First-principles data

Q: What does PBEsol give for Cu3AlIn2O6 [C2/m, no. 12]?
A: The mean nearest-neighbour (NN) distance of aluminum for a coordination number of 6 is 1.935 Å and the mean nearest-neighbour (NN) distance of indium for a coordination number of 6 is 2.180 Å.